Crystal	Space group	Functional	Result
Cs2Mo2O7	C2/m, No. 12	r²SCAN+rVV10	Cs 5p orbital occupancy per atom 6.0; Cs 5p-band center vs. VBM (occupied states) -5.66 eV; Mo 4d orbital occupancy per atom 3.5; Mo 4d-band center vs. VBM (occupied states) -3.33 eV; O 2p orbital occupancy per atom 4.8; O 2p-band center vs. VBM (occupied states) -1.75 eV
ordered CdI0.5Br1.5	C2/m, No. 12	r²SCAN+rVV10	Cd 4d orbital occupancy per atom 10; Cd 4d-band center vs. VBM (occupied states) -7.63 eV; I 5p orbital occupancy per atom 5.5; I 5p-band center vs. VBM (occupied states) -1.48 eV; Br 4p orbital occupancy per atom 5.6; Br 4p-band center vs. VBM (occupied states) -2.02 eV
ScMgB	R-3m, No. 166	r²SCAN	Sc 3d orbital occupancy per atom 1.9; DOS-weighted average of E − EF over occupied Sc 3d states -1.66 eV; B 2p orbital occupancy per atom 2.6; DOS-weighted average of E − EF over occupied B 2p states -3.87 eV
Rb2PbP4O12	I-4, No. 82	r²SCAN	P 3p orbital occupancy per atom 1.2; P 3p-band center vs. VBM (occupied states) -5.80 eV; O 2p orbital occupancy per atom 5.0; O 2p-band center vs. VBM (occupied states) -3.03 eV
MnPdRhS4	Imma, No. 74	r²SCAN	S 3p orbital occupancy per atom 4.5; DOS-weighted average of E − EF over occupied S 3p states -4.12 eV
Sb(SeO3)F	P2_1/m, No. 11	r²SCAN+rVV10	O 2p orbital occupancy per atom 4.9; O 2p-band center vs. VBM (occupied states) -3.12 eV; F 2p orbital occupancy per atom 5.6; F 2p-band center vs. VBM (occupied states) -4.14 eV
C26H20MnN10O4S2	P-1, No. 2	r²SCAN+rVV10	Mn 3d orbital occupancy per atom 5.2; Mn 3d-band center vs. VBM (occupied states) -1.87 eV; C 2p orbital occupancy per atom 2.4; C 2p-band center vs. VBM (occupied states) -6.32 eV; O 2p orbital occupancy per atom 4.5; O 2p-band center vs. VBM (occupied states) -6.58 eV
La2CrO6	C2/c, No. 15	r²SCAN	La 5d orbital occupancy per atom 1.1; La 5d-band center vs. VBM (occupied states) -1.83 eV; La 4f orbital occupancy per atom 0.2; La 4f-band center vs. VBM (occupied states) -0.95 eV; Cr 3d orbital occupancy per atom 3.9; Cr 3d-band center vs. VBM (occupied states) -4.47 eV
Ca2Pd3SnGe4	P-4m2, No. 115	r²SCAN	Ge 4s orbital occupancy per atom 1.5; DOS-weighted average of E − EF over occupied Ge 4s states -8.63 eV; Ge 4p orbital occupancy per atom 3.0; DOS-weighted average of E − EF over occupied Ge 4p states -3.21 eV
C7H3BaNO4	C2/c	r²SCAN+rVV10	Ba 5p orbital occupancy per atom 6.0; Ba 5p-band center vs. VBM (occupied states) -10.05 eV; C 2p orbital occupancy per atom 2.5; C 2p-band center vs. VBM (occupied states) -4.86 eV; O 2p orbital occupancy per atom 4.8; O 2p-band center vs. VBM (occupied states) -2.46 eV
MgPtAl4	Cmcm, No. 63	r²SCAN	Pt 5d orbital occupancy per atom 9.1; DOS-weighted average of E − EF over occupied Pt 5d states -4.74 eV; Al 3p orbital occupancy per atom 2.3; DOS-weighted average of E − EF over occupied Al 3p states -3.79 eV
C13H16N4O2	P-1	r²SCAN+rVV10	C 2p orbital occupancy per atom 2.7; C 2p-band center vs. VBM (occupied states) -5.29 eV; H 1s orbital occupancy per atom 0.6; H 1s-band center vs. VBM (occupied states) -6.20 eV; O 2p orbital occupancy per atom 4.7; O 2p-band center vs. VBM (occupied states) -4.45 eV